Calculated properties

Q: What does r2SCAN with spin–orbit coupling give for hexagonal NdPdAs (#194) (remark: The undoped crystal's own electrons and holes change the coefficient by 10 μV/K or more up to 10²⁰ per cm³ at 300 K, up to 10²¹ at 600 K and up to 10²¹ at 900 K, and the second set's often at heavier doping and lower temperature too. Those values, of which some even have their sign reversed, hang on the overlap, and on giving electrons and holes the same relaxation time. r2SCAN can close a real gap. In the DFT code and without spin-orbit coupling, HSE06 gives these bands no gap)?
A: The undoped carriers of each sign (300 K) is 6.8e+20 per cm³, the undoped carriers of each sign (600 K) is 7.6e+20 per cm³ and the undoped carriers of each sign (900 K) is 8.8e+20 per cm³.

Q: What does r2SCAN+rVV10 give for monoclinic Tl2SnTeSe (#11)?
A: The colour CIELAB (L*) is 74, the colour CIELAB (a*) is -1, the colour CIELAB (b*) is -2 and the colour CIELAB (C*) is 2.

Q: What does r2SCAN meta-GGA give for the (100) surface of C15 CaNi2 (Fd-3m) (ending in half a plane of Ca over 2 Ni)?
A: The surface energy is 1.28 J/m2.

Task: estimate the G₀W₀@r2SCAN result for B2 TiNi (#221).
Answer: lifetime of electrons at 2 eV by G0W0 2.3 fs, inelastic mean free path of electrons at 2 eV by G0W0 0.8 nm, inelastic mean free path of electrons at 5 eV by G0W0 0.6 nm, lifetime of holes at 2 eV by G0W0 5.1 fs and inelastic mean free path of holes at 2 eV by G0W0 1.2 nm